First-principles data

Crystal	Space group	Functional	Remark	Result
zirconium niobium hafnium oxide glass (Zr₀.₄₉Nb₀.₄Hf₀.₁₁O₂.₂)	-	r2SCAN+rVV10	a learned potential made the glass	mass per unit volume 5.380 g/cc; E-modulus 106.076 GPa; avg. CN of cations 6.195; average bond length 2.071 angstrom; ΔE_form -3.314 eV per atom
TiSn3Sb5	Cmmm	r2SCAN+rVV10	-	crystal density 7.07 g/cc; energy above the convex hull of competing phases 62 meV atom⁻¹; E_coh per atom 3.35 eV per atom; DOS at the Fermi level 0.37 per eV per atom
orthorhombic FeInHf₂O₆	No. 29	r2SCAN+U	-	crystal density 7.59 g/cc; energy above the convex hull of competing phases 74 meV atom⁻¹
hexagonal Hf₃Ti₂B₈Sb	No. 187	r2SCAN	-	crystal density 9.16 g/cc; E_coh per atom 6.69 eV per atom; DOS at the Fermi level 0.17 per eV per atom
Se-Sb-Ge glass (30 at.% Sb and 9 at.% Ge, balance Se)	-	r2SCAN+rVV10	a learned potential made the glass	volumetric mass density 4.97 g/cc
orthorhombic Tl₂Ca₂O₅	No. 36	r2SCAN	-	crystal density 7.43 g/cc; energy above the convex hull of competing phases -3 meV atom⁻¹; E_coh per atom 4.39 eV per atom
amorphous Hf35Ti34Sc31 oxide	-	r2SCAN+rVV10	a learned potential made the glass	volumetric mass density 6.03 g/cc
amorphous La37Si34Al19Ta10 oxide	-	a learned potential	-	density (d) 4.697 g/cc; total atomic number density 69.679 atoms/nm³; cation coordination number (average) 5.475